DFT results

formula & space group & method & result \\
\hline
Na$_3$GaO$_3$ & C2/m, no. 12 & MACE-MPA-0+D3(BJ) (machine-learned potential) & unit cell volume 379.2 Å³; number of atoms in the cell 28 \\
CoNiSn$_2$ & P$\bar{3}$m1, no. 164 & r2SCAN meta-GGA & unit cell volume 67.38 Å³; number of atoms in the cell 4 \\
GeSi4 & C2/m & PET-OMat-S (machine-learned potential) & cell volume V 419.6 Å³; number of formula units Z 4 \\
LiLuIn & P63/mmc & r2SCAN meta-GGA & cell volume V 134.9 Å³; number of formula units Z 2 \\
BiSb$_3$ & R$\bar{3}$m, no. 166 & DFT (PBEsol) & volume of the unit cell (hexagonal axes, Z = 6) 751.1 Å³; volume per atom 31.30 Å³ \\
TlPbErO$_3$ & Pnma, no. 62 & DFT (PBEsol) & unit cell volume (Z = 4) 419.5 Å³ \\
SrTh(O$_2$)$_3$ & Pm$\bar{3}$, no. 200 & r2SCAN meta-GGA & unit-cell volume 102.1 Å³; number of formula units Z 1; volume per atom 12.76 Å³ \\
BaBi & P6$_3$/mmc, no. 194 & optPBE-vdW & unit-cell volume 183.9 Å³; number of formula units Z 2 \\
NiPd$_5$Ag$_2$ & P2/m, no. 10 & DFT (PBEsol) & unit cell volume 116.7 Å³; number of atoms in the cell 8; volume per atom 14.59 Å³ \\
rutile VO$_2$ & - & r²SCAN+D3(BJ) & cell volume (Z = 2) 57.89 Å³ \\
PbCd$_3$SeTe$_3$ & Pmm2, no. 25 & DFT-LDA & volume of the conventional unit cell 274.8 Å³; number of formula units Z 1 \\
InAlNAs & Pmm2, no. 25 & BLYP & cell volume (Z = 1) 80.62 Å³ \\
Ca2Ta3C5 & P2/m & r2SCAN meta-GGA & cell volume (20 atoms) 259.4 Å³ \\
Mg$_2$Si & Fm$\bar{3}$m, no. 225 & DFT (PBEsol) & volume of the conventional unit cell (12 atoms) 252.9 Å³ \\
CdZnS$_2$ & R3m, no. 160 & PET-MAD-S 1.6 (machine-learned potential) & unit cell volume (hexagonal axes, 12 atoms) 268.4 Å³; volume per atom 22.37 Å³ \\
InGa$_4$Al$_3$Sb$_8$ & R3m, no. 160 & CHGNet 0.3.0 (machine-learned potential) & volume of the unit cell (hexagonal axes) 1473 Å³; number of formula units Z 3; volume per atom 30.68 Å³ \\
W$_3$Ag & Cmmm, no. 65 & PET-MAD-S 1.6 (machine-learned potential) & conventional cell volume (Z = 2) 129.8 Å³ \\
CaBeAsH & P3m1, no. 156 & PBEsol+D3(BJ) & cell volume 54.15 Å³; number of formula units Z 1 \\
GaB3P4 & P-43m & revTPSS & conventional cell volume 109.0 Å³; number of formula units Z 1 \\
W2VMoC4 & R3m & DFT (PBEsol) & unit cell volume (hexagonal axes) 237.0 Å³; number of formula units Z 3 \\
Sc$_3$N$_2$ & P$\bar{3}$m1, no. 164 & mBEEF & conventional cell volume (5 atoms) 71.56 Å³ \\
3C-GeC & - & r²SCAN+D3(BJ) & conventional cell volume 94.94 Å³; number of atoms in the cell 8 \\
Al$_3$As$_2$Sb & P3m1, no. 156 & vdW-DF-cx & unit cell volume 153.4 Å³; number of atoms in the cell 6; volume per atom 25.57 Å³ \\
C$_{10}$H$_5$N$_3$O$_2$ & Pna2$_1$, no. 33 & r²SCAN+rVV10 & unit cell volume 833.6 Å³; number of atoms in the cell 80 \\
NiB & Cmcm, no. 63 & DFT-LDA & volume of the unit cell 60.85 Å³; number of formula units Z 4 \\
Ta$_2$WCu$_2$Si$_2$ & I4/mmm, no. 139 & DFT (PBE) & conventional cell volume 202.6 Å³; number of formula units Z 2 \\
shirokshinite (KNaMg$_2$Si$_4$O$_{10}$F$_2$) & - & SevenNet-l3i5 (machine-learned potential) & unit cell volume 506.2 Å³; number of formula units Z 2 \\
Ba$_2$Eu$_3$Si$_7$ & P$\bar{6}$2m, no. 189 & r2SCAN meta-GGA & volume of the unit cell 304.6 Å³; number of formula units Z 1 \\
soda niter (NaNO$_3$) & - & PET-MAD-S 1.6 (machine-learned potential) & volume of the unit cell (hexagonal axes) 364.9 Å³; number of atoms in the cell 30; volume per atom 12.16 Å³ \\
VPd & Pmma, no. 51 & MACE-MPA-0 (machine-learned potential) & volume of the conventional unit cell 57.06 Å³; number of formula units Z 2 \\
Hf$_2$Ti$_4$C$_3$N & C2, no. 5 & r²SCAN+SOC & cell volume V (20 atoms) 258.8 Å³ \\
Nb$_2$Ru$_7$Co$_3$ & Pm, no. 6 & DFT (PBEsol) & volume of the conventional unit cell 158.3 Å³; number of formula units Z 1 \\